[PET-OMat, harmonic, at constant volume, on a structure that the potential relaxed and DFT didn't] Pd3NdH4 (No. 44): constant-volume heat capacity C_V at 298 K (MLIP, harmonic approximation) = 128.0 J/(mol K)